Formula & Symmetry & Case & Method & Remark & Result \\
\hline
PZT 75/25 (Pb$_{4}$Zr$_{3}$TiO$_{12}$) & Cm, No. 8 & - & r2SCAN & - & elastic stiffness constant C$_{46}$ 15.5 GPa \\
ScMgSn & P6$_{3}$/mmc, No. 194 & - & r2SCAN & - & ε″ (interband, 3 eV) 18; ε″ (interband, 5 eV) 8.5 \\
Mn3Ga2Si & Cmmm & - & r2SCAN & - & bulk modulus K 128 GPa \\
TiGeSi & C2/c & - & r2SCAN & - & temperature coefficient of resistivity at 300 K 0.40 % per K; 77 K resistivity 1.3 μΩ cm; electrical resistivity ρ at 300 K of a 8 nm wire oriented along the most favourable of the three axes 26 μΩ cm; current-weighted carrier mean free path ℓ (300 K) 11 nm; Drude momentum relaxation time at 300 K 14 fs; Wiedemann–Franz electronic thermal conductivity at 300 K 55 W m-1 K-1 \\
SbSe & Imm2, No. 44 & - & r2SCAN with spin–orbit coupling & The undoped crystal's own electrons and holes change the coefficient by 10 μV/K or more up to 10²⁰ per cm³ at 300 K, up to 10²⁰ at 600 K and up to 10²⁰ at 900 K, and the second set's often at heavier doping and lower temperature too. Those values, of which some even have their sign reversed, hang on the overlap, and on giving electrons and holes the same relaxation time. r2SCAN can close a real gap. HSE06 gives these bands a gap of 0.02 eV & intrinsic carrier density at 300 K 1.8e+19 cm⁻³; intrinsic carrier density at 600 K 4.4e+19 cm⁻³; intrinsic carrier density at 900 K 8.7e+19 cm⁻³ \\
gamma-YPS & - & Si 2p3/2 core level & HSE06 & - & core-level-to-VBM binding energy difference 98.33 eV \\
CoPt2 & I4/mmm & - & r2SCAN & - & N(E$_{F}$) including spin-orbit coupling 0.70 per eV per atom; E$_{coh}$ with spin-orbit coupling 5.11 eV per atom \\
Y6P3Se2S & C2/m & - & r2SCAN & - & elastic stiffness constant C$_{11}$ 194 GPa; elastic stiffness constant C$_{12}$ 30.4 GPa; elastic stiffness constant C$_{13}$ 35.1 GPa; elastic stiffness constant C$_{22}$ 164 GPa; elastic stiffness constant C$_{23}$ 71.5 GPa; elastic stiffness constant C$_{33}$ 155 GPa \\
Li6CdZn5V5SbO24 & P1 & - & PBEsol & - & ρ 3.67 g/cc \\
Y2SnN & P63/mmc & - & LDA & doubtful: it includes the strain energy of another functional's geometry & enthalpy of formation -1.44 eV per atom \\
WGe2 & P6222 & - & PBEsol & - & DOS near E$_{F}$ (about ±0.2 eV) 0.297 states/eV per atom \\
gamma-Nb$_{4}$N$_{3}$ & - & +1.5% strain along the [110] axis, no transverse cell relaxation & PET-OMat-S (machine-learned potential) & - & energy relative to the unstrained structure 3.552 meV atom⁻¹; σ (uniaxial, tension positive) 5.949 GPa \\
Cd$_{3}$ZnO$_{4}$ & Pmn2$_{1}$, No. 31 & O$_\text{i}$ defect & r2SCAN with HSE06 band edges & - & ZPL for capture of a valence-band hole (initial charge state 0) 0.78 eV; E$_{rel}$ (h⁺ capture at q = 0) 0.33 eV; classical NMP hole-capture barrier (initial charge state 0) 0.15 eV; photoluminescence peak energy for radiative recombination of a valence-band hole with the defect in charge state 0 0.45 eV \\
RaCuFeF$_{7}$ & C2, No. 5 & - & r2SCAN+U & - & energy above the hull (EAH) 0.0 meV atom⁻¹; ρ 5.82 g/cc; formation energy E$_{f}$ calculated with spin–orbit coupling (SOC) -2.903 eV per atom \\
a-(SiO$_{2}$)$_{0.555}$(BaO)$_{0.398}$(Y$_{2}$O$_{3}$)$_{0.047}$ & - & - & r2SCAN with HSE06's shift & a learned potential made the glass & calculated E$_{g}$ (Tauc) 6.150 eV; index of refraction at 633 nm 1.675 \\
Sc$_{4}$ZrAg$_{5}$ & P4/mmm, No. 123 & - & PBEsol & without LO-TO splitting & highest Γ-point phonon frequency 218 cm^-1 \\
SrGaSi & Pmmm & - & r2SCAN & - & real part of the dielectric constant at a wavelength of 633 nm 8.3; ε″(633 nm) 7.7 \\
LaTh$_{2}$PuS$_{4}$ & P2/m, No. 10 & - & r2SCAN & - & calculated electronic band gap E$_{g}$ with SOC included 0.00 eV \\
RbZnH2 & P4/mbm & - & r2SCAN+rVV10 & - & ρ 2.90 g/cc; energy above the lowest-energy combination of other phases 211 meV atom⁻¹; cohesive energy (E$_{coh}$) 1.88 eV per atom; DOS at the Fermi level 0.10 per eV per atom \\
K$_{2}$NdP$_{5}$O$_{15}$ & Cc, No. 9 & - & r2SCAN shifted to the HSE06 gap & 4f levels left out & direct absorption onset at α = 1 μm⁻¹ 7.72 eV; calculated blueshift of the absorption onset from the bandgap 0.50 eV; direct absorption onset at α = 10 μm⁻¹ 8.69 eV; absorption coefficient at 589 nm from direct transitions 0.00 per μm; ideal solar cell efficiency for a 0.5 μm thick absorber with direct absorption only 0.0 % \\
HfZrTaS6 & P312 & sheet, 2 layers & rVV10 & - & DOS near E$_{F}$ (about ±0.2 eV) 0.436 states/eV per atom \\
a-(Ga$_{2}$O$_{3}$)$_{0.379}$(ZnO)$_{0.234}$(MgO)$_{0.207}$(SnO$_{2}$)$_{0.179}$ & - & - & r2SCAN & a learned potential made the glass & dielectric constant κ (static) 12.0 \\
RbCeHg$_{2}$I$_{8}$ & P$\bar{1}$, No. 2 & - & r2SCAN+U & - & volume 49.2 Å3/atom \\
Co7Au9O16 & C2/m & no spin & r2SCAN+U & - & ρ 11.10 g/cc \\